Simulation summary

Calculations on Y2Ag3SnS6 (C2/m) with r2SCAN yield a wavelength (dip in reflectance) of 610 nm and a reflectance (dip in reflectance) of 24 %.

Calculations on BaAgAuGa₂ (Imm2, No. 44) with r2SCAN yield a wavelength (dip in reflectance) of 500 nm and a reflectance (dip in reflectance) of 56 %.